Simulation summary

- Bi2NiAlO6 (R3): r²SCAN+U EFG Vzz (Al) 0.54 ×10²¹ V/m², asymmetry parameter of the electric field gradient at Al 0.07, Al NQCC (absolute value) 1.92 MHz, highest Al NQR frequency 0.576 MHz, EFG Vzz (Ni) 0.32 ×10²¹ V/m², asymmetry parameter of the electric field gradient at Ni 1
- Mg30ZnFeO32 (P4/mmm): r²SCAN+U EFG Vzz (Zn) 0.69 ×10²¹ V/m², asymmetry parameter of the electric field gradient at Zn 0.00, Zn NQCC (absolute value) 2.04 MHz, highest Zn NQR frequency 0.612 MHz, EFG Vzz (Fe) 17.8 ×10²¹ V/m², asymmetry parameter of the electric field gradient at Fe 0.00